First-principles data

[PET-OMat-S (machine-learned potential)] Heusler MnFe₂Si: volume of the conventional unit cell (Z = 4) = 173.7 Å³
[r2SCAN+rVV10] PaIBr3 [C2/m]: volume of the conventional unit cell = 766.6 Å³, number of atoms in the cell = 20, volume per atom = 38.33 Å³
[GFN1-xTB (tight binding)] InAlPAs [P3m1]: volume of the conventional unit cell = 94.35 Å³, number of atoms in the cell = 4
[PBEsol] TiFeIrAl [F-43m]: volume of the conventional unit cell (Z = 4) = 207.4 Å³
[r2SCAN] Zr₂PdAg₃In₂ [P4̄m2]: volume of the conventional unit cell (8 atoms) = 151.0 Å³
[PBEsol] Sc₅AlN₆ [Cmmm]: volume of the conventional unit cell = 258.0 Å³, number of formula units Z = 2
[r2SCAN] La3Ir2Ge7 [Cmmm]: volume of the conventional unit cell = 508.3 Å³, number of formula units Z = 2, volume per atom = 21.18 Å³
[LDA] GeSi₂O₆ [C222]: volume of the conventional unit cell (Z = 2) = 259.3 Å³